DFT results

1. rhombohedral Na2NbVO6 (R3): r2SCAN, harmonic upper bound over lower bound of the lowest forbidden phonon frequency range (DFT-r2SCAN, 1 if there is none) 1.05, r2SCAN zero-point vibrational energy 68.3 meV per atom, vibrational entropy S_vib at 298 K (r2SCAN) 192 J/(mol K)
2. Li4SiO4 (Cm): r2SCAN, harmonic upper bound over lower bound of the lowest forbidden phonon frequency range (DFT-r2SCAN, 1 if there is none) 1.23, r2SCAN zero-point vibrational energy 87.9 meV per atom, vibrational entropy S_vib at 298 K (r2SCAN) 115.2 J/(mol K); vs lab value: Li4SiO4 (P21/m): standard entropy 30 cal/(mol K) (298 K)
3. hexagonal LaErAl4 (P6/mmm): r2SCAN, harmonic upper bound over lower bound of the lowest forbidden phonon frequency range (DFT-r2SCAN, 1 if there is none) 1, r2SCAN zero-point vibrational energy 35.7 meV per atom, vibrational entropy S_vib at 298 K (r2SCAN) 187.2 J/(mol K)
4. tetragonal Cu2MoSe4 (I-42m): r2SCAN+rVV10, harmonic upper bound over lower bound of the lowest forbidden phonon frequency range (DFT-r2SCAN, 1 if there is none) 1.23, r2SCAN zero-point vibrational energy 31.3 meV per atom, vibrational entropy S_vib at 298 K (r2SCAN) 248.5 J/(mol K)
5. L21 Rh2CuSn, element: Sn: r2SCAN, harmonic upper bound over lower bound of the lowest forbidden phonon frequency range (DFT-r2SCAN, 1 if there is none) 1, r2SCAN zero-point vibrational energy 29.3 meV per atom, vibrational entropy S_vib at 298 K (r2SCAN) 135.6 J/(mol K), average vibrational frequency of Sn (r2SCAN) 161 cm-1, ⟨F⟩_Sn (r²SCAN) 204 N/m, square root of the one-axis MSD of tin atoms at 0 K calculated with the r²SCAN functional 0.0327 Å
6. LuNiSi3 (Cmmm), element: Ni: r2SCAN, harmonic upper bound over lower bound of the lowest forbidden phonon frequency range (DFT-r2SCAN, 1 if there is none) 1.04, r2SCAN zero-point vibrational energy 46.3 meV per atom, vibrational entropy S_vib at 298 K (r2SCAN) 129.0 J/(mol K), average vibrational frequency of Ni (r2SCAN) 231 cm-1, ⟨F⟩_Ni (r²SCAN) 218 N/m, square root of the one-axis MSD of nickel atoms at 0 K calculated with the r²SCAN functional 0.0386 Å
7. rhombohedral Ba3Lu2Hf3O12 (R3): r2SCAN, harmonic upper bound over lower bound of the lowest forbidden phonon frequency range (DFT-r2SCAN, 1 if there is none) 1.02, r2SCAN zero-point vibrational energy 53.8 meV per atom, vibrational entropy S_vib at 298 K (r2SCAN) 490 J/(mol K)
8. tetragonal Sr2BeN2 (I4/mmm): r2SCAN, harmonic upper bound over lower bound of the lowest forbidden phonon frequency range (DFT-r2SCAN, 1 if there is none) 1.39, r2SCAN zero-point vibrational energy 63.5 meV per atom, vibrational entropy S_vib at 298 K (r2SCAN) 118.5 J/(mol K)
9. CoNiSb2 (P-3m1), element: Sb: r2SCAN, harmonic upper bound over lower bound of the lowest forbidden phonon frequency range (DFT-r2SCAN, 1 if there is none) 1, r2SCAN zero-point vibrational energy 29.9 meV per atom, vibrational entropy S_vib at 298 K (r2SCAN) 134.4 J/(mol K), average vibrational frequency of Sb (r2SCAN) 136 cm-1, ⟨F⟩_Sb (r²SCAN) 147 N/m, square root of the one-axis MSD of antimony atoms at 0 K calculated with the r²SCAN functional 0.0338 Å
10. cubic ThPa3Co4Sn4 (P-43m): r2SCAN, harmonic upper bound over lower bound of the lowest forbidden phonon frequency range (DFT-r2SCAN, 1 if there is none) 1.05, r2SCAN zero-point vibrational energy 22.5 meV per atom, vibrational entropy S_vib at 298 K (r2SCAN) 492 J/(mol K)
11. Rh8Cu3AlSn4 (Pm-3m), element: Sn: r2SCAN, harmonic upper bound over lower bound of the lowest forbidden phonon frequency range (DFT-r2SCAN, 1 if there is none) 1.12, r2SCAN zero-point vibrational energy 29.9 meV per atom, vibrational entropy S_vib at 298 K (r2SCAN) 538 J/(mol K), average vibrational frequency of Sn (r2SCAN) 161 cm-1, ⟨F⟩_Sn (r²SCAN) 204 N/m, square root of the one-axis MSD of tin atoms at 0 K calculated with the r²SCAN functional 0.0325 Å
12. hexagonal Ra2CaCl6 (P-62m): r2SCAN+rVV10, harmonic upper bound over lower bound of the lowest forbidden phonon frequency range (DFT-r2SCAN, 1 if there is none) 1, r2SCAN zero-point vibrational energy 23.9 meV per atom, vibrational entropy S_vib at 298 K (r2SCAN) 361.8 J/(mol K), harmonic heat capacity C_V at 298 K (r2SCAN) 216.0 J/(mol K)
13. cubic KBH4 (F-43m): r2SCAN, harmonic upper bound over lower bound of the lowest forbidden phonon frequency range (DFT-r2SCAN, 1 if there is none) 1.44, r2SCAN zero-point vibrational energy 177.8 meV per atom, vibrational entropy S_vib at 298 K (r2SCAN) 95.4 J/(mol K); vs lab value: standard entropy 106.6 J/(mol K) (cubic, 298 K)
14. rhombohedral RbNa3Mg4F12 (R3): r2SCAN, harmonic upper bound over lower bound of the lowest forbidden phonon frequency range (DFT-r2SCAN, 1 if there is none) 1, r2SCAN zero-point vibrational energy 49.4 meV per atom, vibrational entropy S_vib at 298 K (r2SCAN) 492 J/(mol K)
15. hexagonal Gd(OH)3: harmonic phonons (r2SCAN, with PBEsol's Born charges) upper bound over lower bound of the lowest forbidden phonon frequency range (DFT-r2SCAN, 1 if there is none) 4.66, max. phonon freq. (r2SCAN) 3804 cm-1, lowest zone-center optical phonon frequency from r2SCAN (imaginary modes shown as negative) 113 cm-1, harmonic heat capacity C_V at 298 K (r2SCAN) 111.3 J/(mol K)
16. trigonal KAg3S2 (P-3m1), element: K: r2SCAN, harmonic upper bound over lower bound of the lowest forbidden phonon frequency range (DFT-r2SCAN, 1 if there is none) 1.4, r2SCAN zero-point vibrational energy 25.5 meV per atom, vibrational entropy S_vib at 298 K (r2SCAN) 261.6 J/(mol K), average vibrational frequency of K (r2SCAN) 67 cm-1, ⟨F⟩_K (r²SCAN) 11 N/m, square root of the one-axis MSD of potassium atoms at 0 K calculated with the r²SCAN functional 0.0828 Å